Compound; Symmetry; Case; Functional; Result
SrNbIr; P4/nmm, #129; -; DFT-r2SCAN; "permittivity at 633 nm (ε1) 5.4; permittivity at 633 nm (ε2) 13"
LiFe2Rh3O8; P4332, #212; -; r²SCAN+U; volume 11 Å³/atom
Gd3ONS2; C2/m, #12; -; DFT-r2SCAN; energy of formation -2.6 eV/atom
InGaSTe; P-3m1, #164; -0.5% biaxial strain in the (0001) plane; BEEF-vdW; volume 31 Å³/atom
K3Ce2USe6; C2/m, #12; -; r²SCAN+rVV10; "other spins edge below the valence band top 2.09 eV; other spins edge above the conduction band bottom 0.27 eV"
wurtzite GaN; P63mc; Fe on Ga's site next to S on N's site; DFT-r2SCAN; transition level above valence band (+1/0) 1.59 eV
TiTaAgAl; Pmmm; on the lattice of TiTaRuAl; DFT-r2SCAN; "mean distance to the nearest neighbour 2.727 Å; mean distance from the Ag site to its 14 nearest neighbours 2.906 Å"
TiVMoGa; F-43m; -; DFT-r2SCAN; "absorption of a small sphere in water (400 to 700 nm) 8.6 μm²/μm³; absorption of a small sphere in water (700 to 1350 nm) 3.3 μm²/μm³"
Zr3AuC2; P63/mmc; -; DFT-r2SCAN; bulk modulus 167 GPa
La5Ni6Ga11; Cmmm, #65; -; DFT-r2SCAN; "electrons per atom (filled shells, Ga 4s) 1.1; band centre from the Fermi level (filled shells, Ga 4s) -6.53 eV; electrons per atom (filled shells, Ga 4p) 2.1; band centre from the Fermi level (filled shells, Ga 4p) -3.04 eV"
CsInI3; R-3, #148; -; DFT-r2SCAN; volume 46 Å³/atom
HfPt3Si4; Pm, #6; -; DFT-HSE06; density of states within about 0.2 eV of the Fermi level 0.243 states/eV per atom
In0.625Ga0.375As/In0.625Al0.375As heterojunction, pseudomorphic on In0.625Ga0.375As(001); -; -; HSE06 + SOC; "electron barrier from the first layer into the second 0.431 eV; hole barrier from the first layer into the second 0.184 eV; calculated first layer's gap 0.520 eV; calculated second layer's gap 1.14 eV"
Zn4MnOS4; Cm; -; DFT-r2SCAN; "hole mass (at 2° from a) 1.6 m_e; hole mass (along b) 2.2 m_e; hole mass (at 2° from the normal to the ab plane) 5.7 m_e"
Cu4AgAu5; P4/mmm, #123; -; DFT-r2SCAN; "unscreened plasma energy of free electrons 8.46 eV; least unscreened plasma energy over polarisations 7.75 eV; plasmonic quality −ε1/ε2 at 633 nm 1.6; sunlight absorbed by an opaque piece 21 %; daylight through a 10 nm film 44 %; width of hyperbolic range 0.00 eV"
Cs2(OH)At; P21/m, #11; -; r²SCAN+rVV10; "electron density of states mass 0.33 m_e; effective density of conduction states at 300 K 4.8e+18 per cm³; distance to the next conduction band 0.89 eV; hole mass 1.2 m_e; hole density of states mass 3.0 m_e; effective density of valence states at 300 K 1.3e+20 per cm³"
Co2MnAl; P4/mmm, #123; -; DFT-r2SCAN; "quadrupole coupling size (Mn) 4.48 MHz; highest NQR line (Mn) 1.34 MHz; field gradient Vzz (Al) 0.69 ×10²¹ V/m²; field gradient's asymmetry (Al) 0.00; quadrupole coupling size (Al) 2.43 MHz; highest NQR line (Al) 0.729 MHz"
Ca2Pt4Si3Sb; P-4m2; -; DFT-r2SCAN; "mean Bader basin volume (Ca) 13.3 Å³; mean Bader basin volume (Pt) 25.0 Å³; mean Bader basin volume (Si) 13.5 Å³; mean Bader basin volume (Sb) 20.2 Å³"
GdHCl2; P63/mmc; -; r²SCAN+rVV10; "electron density of states mass 24 m_e; effective density of conduction states at 300 K 3e+21 per cm³; distance to the next conduction band of its spin 0.00 eV; hole mass 1.9 m_e; hole density of states mass 2.1 m_e; effective density of valence states at 300 K 7.7e+19 per cm³"
Ca4N2S; Cmcm, #63; -; the RPA on formation and cohesion (on r²SCAN's orbitals); "formation energy by the RPA -1.27 eV per atom; cohesive energy by the RPA 3.91 eV per atom"
Na2MnRh2S6; C2/m; -; r²SCAN shifted to the HSE06 gap; "refractive index at long wavelengths 3.15; electronic permittivity 9.95; refractive index at 589 nm 3.21; birefringence at long wavelengths 0.741; birefringence at 589 nm 1.215; onset of direct absorption at 1 per μm 1.53 eV"
W2O2(PO4)(P2O7); P21/c; -; r²SCAN+U; "calculated least direct gap 1.42 eV; calculated band gap with spin-orbit coupling 1.19 eV"
Ta4Ga2CN; P-3m1; -; DFT-r2SCAN; "absorption of a small sphere in water (400 to 700 nm) 10 μm²/μm³; absorption of a small sphere in water (700 to 1350 nm) 4.7 μm²/μm³"
Ba2MnUO6; Fm-3m, #225; -; DFT-HSE06; calculated band gap 2.3 eV